{"compound": "MgBr2·9H2O", "space_group": "C2/c, monoclinic", "method": "r2SCAN+rVV10", "volume of the conventional unit cell [Å³]": 1164, "number of atoms in the cell": 120, "volume per atom [Å³]": 9.700}
{"compound": "Gd4Ni4Si7", "space_group": "Cmcm, orthorhombic", "method": "r2SCAN meta-GGA", "volume of the conventional unit cell [Å³]": 1009, "number of atoms in the cell": 60, "volume per atom [Å³]": 16.82}
{"compound": "CdMg3S2Te2", "space_group": "Pm", "method": "PET-MAD-S 1.6 (machine-learned potential)", "volume of the conventional unit cell (8 atoms) [Å³]": 226.9}
{"compound": "Cr4MgS6", "space_group": "R-3, rhombohedral", "method": "GGA-PBEsol", "volume of the conventional unit cell (hexagonal axes, 33 atoms) [Å³]": 496.0}
{"compound": "SiO2", "space_group": "I4/mmm", "method": "PET-OMat-S (machine-learned potential)", "volume of the conventional unit cell (Z = 8) [Å³]": 427.7}
{"compound": "As2C3Ta5", "space_group": "R-3m, rhombohedral", "method": "r2SCAN meta-GGA", "volume of the conventional unit cell (hexagonal axes, 30 atoms) [Å³]": 404.5}
{"compound": "Ge3NbSn2Th3", "space_group": "P6_3/mcm, hexagonal", "method": "r2SCAN meta-GGA", "volume of the conventional unit cell (Z = 2) [Å³]": 439.2, "volume per atom [Å³]": 24.40}
{"compound": "Ce3GaN", "space_group": "Pm-3m, cubic", "method": "HSE06 hybrid DFT", "remark": "doubtful", "volume of the conventional unit cell [Å³]": 124.1, "number of atoms in the cell": 5}